Simulation summary

r²SCAN + spin-orbit coupling gives GaAuV in P21/m a magnetocrystalline anisotropy energy per unit volume of 0.48 MJ/m³ and a magnetocrystalline anisotropy energy of 0.14 meV per magnetic atom.